Calculated properties

Y6Mg2AlIn3 (I4mm) was studied in DFT-HSE06, where its volume of the unit cell equals 627.2 Å³ and its number of formula units Z equals 2.
Within DFT-PBEsol, YAl2Si2 (P-3m1) is found to have a volume of the unit cell (Z = 1) of 98.23 Å³.
Li2BeF4 (Pnma) was studied in r2SCAN+rVV10, where its volume of the unit cell equals 248.6 Å³, its number of formula units Z equals 4 and its volume per atom equals 8.880 Å³.
CaLaSe2 (P4/mmm) was studied in DFT-r2SCAN, where its volume of the unit cell equals 109.9 Å³ and its number of formula units Z equals 1.
Within r2SCAN+D3(BJ), bismuthinite (Bi2S3) (Pnma) is found to have a volume of the unit cell of 500.4 Å³ and a number of formula units Z of 4.
Within DFT-r2SCAN, Cu4Sn (I4/m) is found to have a volume of the unit cell of 134.7 Å³, a number of formula units Z of 2 and a volume per atom of 13.47 Å³.
Sc2In3AlN6 (C2/m) was studied in DFT-r2SCAN, where its volume of the unit cell (Z = 2) equals 276.4 Å³ and its volume per atom equals 11.52 Å³.
Within MACE-MPA-0 (machine-learned potential), MnInSn (P4/mbm) is found to have a volume of the unit cell of 246.0 Å³ and a number of formula units Z of 4.
Within vdW-DF3-opt1, Cs2GaH4F (P4/mmm) is found to have a volume of the unit cell (8 atoms) of 155.3 Å³ and a volume per atom of 19.41 Å³.
Within DFT-r2SCAN, TiMnIrAl (I-4m2) is found to have a volume of the unit cell (8 atoms) of 115.2 Å³.
Within r2SCAN+rVV10, Lu3SeSF5 (P63mc) is found to have a volume of the unit cell of 283.4 Å³, a number of atoms in the cell of 20 and a volume per atom of 14.17 Å³.
AgAlSeS (Cc) was studied in rev-vdW-DF2, where its volume of the unit cell (Z = 4) equals 368.2 Å³.
Zr5Ga2C3 (R-3m) was studied in TM, where its volume of the unit cell (hexagonal axes, Z = 3) equals 480.8 Å³.
BaSrNi2Ru2Ge4 (C222) was studied in DFT-HSE06, where its volume of the unit cell equals 391.2 Å³ and its number of formula units Z equals 2.
Within DFT-r2SCAN, perovskite HoCoO3 is found to have a volume of the unit cell of 201.6 Å³ and a number of formula units Z of 4.
Within optB88-vdW, Ca4MgS5 (Immm) is found to have a volume of the unit cell of 443.1 Å³ and a number of formula units Z of 2.
Zn3S2Se (Cm) was studied in Stillinger-Weber (force field), where its volume of the unit cell (24 atoms) equals 503.3 Å³.
zincblende ZnS (F-43m) was studied in DFT-PBEsol, where its volume of the unit cell (8 atoms) equals 154.1 Å³.
Within DFT-PBEsol, rock-salt SrSe (Fm-3m) is found to have a volume of the unit cell of 237.9 Å³, a number of atoms in the cell of 8 and a volume per atom of 29.73 Å³.
Cs4CrP2Cl2 (C2/m) was studied in r2SCAN+rVV10, where its volume of the unit cell equals 1306 Å³, its number of formula units Z equals 4 and its volume per atom equals 36.28 Å³.
Within DFT-r2SCAN, ε-FeSi (P213) is found to have a volume of the unit cell (Z = 4) of 85.48 Å³.
Within r2SCANh, Li2CdSnS4 (I-42m) is found to have a volume of the unit cell of 360.9 Å³, a number of formula units Z of 2 and a volume per atom of 22.56 Å³.
Within AM05, KF (Fm-3m) is found to have a volume of the unit cell of 154.1 Å³ and a number of formula units Z of 4.
Within PET-OMat-S (machine-learned potential), TiRh2Al3 (P4/mmm) is found to have a volume of the unit cell (Z = 1) of 86.99 Å³.
Within DFT-PBE, NdMn2Si3 (I4/mmm) is found to have a volume of the unit cell of 406.8 Å³ and a number of atoms in the cell of 24.
Cr3N (P6322) was studied in DFT-HSE06, where its volume of the unit cell (8 atoms) equals 77.58 Å³ and its volume per atom equals 9.698 Å³.
Within r2SCAN+rVV10, TlHg5Br11 (C2/m) is found to have a volume of the unit cell of 1056 Å³, a number of formula units Z of 2 and a volume per atom of 31.06 Å³.
Within r2SCAN+U, Li4Mn3Sn2O9 (P63cm) is found to have a volume of the unit cell of 395.3 Å³ and a number of formula units Z of 2.
Within DFT-r2SCAN, KBaAmO4 (I4mm) is found to have a volume of the unit cell of 247.9 Å³, a number of formula units Z of 2 and a volume per atom of 17.71 Å³.
Mn2Rh2SbPb3 (Pm) was studied in MACE-MPA-0 (machine-learned potential), where its volume of the unit cell (8 atoms) equals 178.5 Å³.
Within r2SCAN+rVV10, PbCu2CdTe3S (Cm) is found to have a volume of the unit cell (16 atoms) of 450.1 Å³ and a volume per atom of 28.13 Å³.
Ba2Zn7Ga (P-4m2) was studied in PET-OMat-S (machine-learned potential), where its volume of the unit cell equals 228.3 Å³ and its number of atoms in the cell equals 10.